Calculated properties

LiSiS₂ (space group P2/m)
functional: ensemble Monte Carlo (on r2SCAN's valleys corrected by HSE06)
remark: with couplings borrowed from higher states
electron drift velocity under an applied field of 100 kV/cm: 1.37 10⁷ cm/s